Calculated properties

compound, symmetry, theory, result
monoclinic Sr₂Li₂HfSe₅, "C2/m, No. 12", r2SCAN+D3(BJ), unit-cell volume 478.6 Å³; number of atoms in the cell 20
tetragonal HfNiPdZn, "I4̄m2, No. 119", r2SCAN meta-GGA, cell volume V (8 atoms) 117.8 Å³
orthorhombic Na₄CuVO₅, "Cmcm, No. 63", PBE+U, volume of the unit cell 573.8 Å³; number of atoms in the cell 44
monoclinic HfPtS₂Se₂, "P2/m, No. 10", r2SCAN+rVV10, unit cell volume 134.4 Å³; number of formula units Z 1
trigonal GeSi₃O₈, "P312, No. 149", DFT (PBEsol), cell volume 389.3 Å³; number of formula units Z 2; volume per atom 16.22 Å³
RhSb2, P21/c, PET-MAD-S 1.6 (machine-learned potential), conventional cell volume 266.8 Å³; number of formula units Z 4
orthorhombic GeSeS₃, "Pna2₁, No. 33", r2SCAN+rVV10, conventional cell volume (20 atoms) 510.6 Å³
CuPt-ordered InGaSb₂, "R3m, No. 160", DFT (PBEsol), unit cell volume (hexagonal axes) 376.9 Å³; number of formula units Z 3